Simulation summary

Q: What does DFT (PBEsol) give for NpSi3 (space group P4/mmm, No. 123)?
A: The unit cell volume is 62.23 Å³ and the number of formula units Z is 1.

Task: estimate the rVV10 result for C6H17BiN2O5 (space group P-1, No. 2).
Answer: cell volume (Z = 2) 547.0 Å³

Q: What does r2SCAN meta-GGA give for CaRhPdB2 (space group F222, No. 22)?
A: The cell volume is 591.6 Å³, the number of atoms in the cell is 40 and the volume per atom is 14.79 Å³.

Task: estimate the PBE+U result for Zr3TiO8 (space group Pmm2).
Answer: conventional cell volume 135.5 Å³, number of formula units Z 1 and volume per atom 11.29 Å³

Q: What does MS-B86bl give for YTiInAl (space group P4mm, No. 99) (remark: not the ground state)?
A: The unit cell volume (4 atoms) is 86.25 Å³.

Task: estimate the PET-OMat-S (machine-learned potential) result for ZrMoN (space group P4/nmm, No. 129).
Answer: unit-cell volume (Z = 2) 81.34 Å³

Task: estimate the r2SCAN+rVV10 result for Cs2GeSiTe4 (space group Fddd).
Answer: volume of the unit cell 2654 Å³ and number of formula units Z 8

Q: What does DFT (PBEsol) give for CsAsH4 (space group C2, No. 5)?
A: The unit cell volume is 227.2 Å³, the number of formula units Z is 2 and the volume per atom is 18.93 Å³.

Q: What does r2SCANh give for Sr3BeN2O (space group P4/mmm, No. 123)?
A: The unit cell volume is 119.8 Å³ and the number of formula units Z is 1.

Task: estimate the r2SCAN meta-GGA result for Co3Al4 (space group R-3m).
Answer: unit cell volume (hexagonal axes) 266.7 Å³ and number of formula units Z 3

Q: What does DFT (PBEsol) give for NaYIn2I6 (space group R3, No. 146)?
A: The unit cell volume (hexagonal axes) is 1229 Å³, the number of atoms in the cell is 30 and the volume per atom is 40.96 Å³.

Q: What does DFT (PBEsol) give for Pd3PtGe4 (space group Pm)?
A: The unit cell volume (Z = 1) is 127.3 Å³.

Task: estimate the AM05 result for MgZn2O3 (space group Cm, No. 8).
Answer: volume of the conventional unit cell (Z = 4) 288.4 Å³

Q: What does r2SCAN meta-GGA give for CsRbO (space group Pnma)?
A: The cell volume is 345.7 Å³, the number of formula units Z is 4 and the volume per atom is 28.81 Å³.

Q: What does r2SCAN meta-GGA give for GaZrSe (space group P4/nmm, No. 129)?
A: The conventional cell volume (6 atoms) is 116.4 Å³.

Q: What does MS-PBEl give for Pb2ScO3F (space group P4/nmm, No. 129)?
A: The cell volume (Z = 2) is 225.0 Å³ and the volume per atom is 16.07 Å³.

Q: What does r2SCAN+U+rVV10 give for TbMnInBr6 (space group P-31c, No. 163)?
A: The volume of the unit cell (18 atoms) is 603.4 Å³.

Q: What does DFT (PBEsol) give for Hf3Ta3Ir10 (space group P2/m, No. 10)?
A: The volume of the conventional unit cell (16 atoms) is 251.2 Å³ and the volume per atom is 15.70 Å³.

Q: What does DFT (PBEsol) give for Hf2O (space group Pnnm)?
A: The cell volume V is 89.69 Å³ and the number of formula units Z is 2.

Task: estimate the r2SCAN meta-GGA result for YCo3Cu2 (space group P6/mmm, No. 191).
Answer: volume of the conventional unit cell (Z = 1) 84.48 Å³

Task: estimate the r2SCAN meta-GGA result for LaZn2 (space group Imma, No. 74).
Answer: unit cell volume (12 atoms) 265.2 Å³

Task: estimate the PET-MAD-S 1.6 (machine-learned potential) result for Cu2SnP2 (space group P-3m1, No. 164).
Answer: unit cell volume 83.20 Å³ and number of formula units Z 1

Task: estimate the DFT (PBE) result for Ba2HfZrS6 (space group P4/mmm, No. 123).
Answer: unit cell volume 254.3 Å³ and number of formula units Z 1

Q: What does MACE-MPA-0 (machine-learned potential) give for RhPb2 (space group Fm-3m, No. 225)?
A: The unit cell volume (12 atoms) is 301.3 Å³.

Q: What does DFT (PBEsol) give for HfSeH2 (space group I4mm, No. 107)?
A: The unit cell volume is 99.82 Å³, the number of formula units Z is 2 and the volume per atom is 12.48 Å³.

Q: What does DFT (PBEsol) give for La4Te3 (space group R-3m, No. 166)?
A: The unit-cell volume (hexagonal axes) is 724.0 Å³ and the number of formula units Z is 3.

Q: What does SG4 give for MgZrN2 (space group I41/amd, No. 141)?
A: The volume of the unit cell (Z = 4) is 179.8 Å³ and the volume per atom is 11.24 Å³.

Q: What does r2SCAN meta-GGA give for SrCaZn2Si2 (space group P-3m1, No. 164)?
A: The cell volume is 134.3 Å³, the number of formula units Z is 1 and the volume per atom is 22.39 Å³.

Q: What does PET-MAD-S 1.6 (machine-learned potential) give for Ag3CrO4Cl (space group P4/nmm)?
A: The volume of the conventional unit cell is 286.2 Å³, the number of formula units Z is 2 and the volume per atom is 15.90 Å³.

Task: estimate the r2SCAN+rVV10 result for Sc5Sn4O8F7 (space group P1, No. 1).
Answer: volume of the unit cell (24 atoms) 350.9 Å³

Q: What does r2SCAN meta-GGA give for MoFe2Pt (space group I-4m2)?
A: The cell volume is 108.7 Å³ and the number of formula units Z is 2.

Q: What does r2SCAN meta-GGA give for CoIn2SnO6 (space group R3, No. 146)?
A: The unit cell volume (hexagonal axes, 30 atoms) is 360.3 Å³.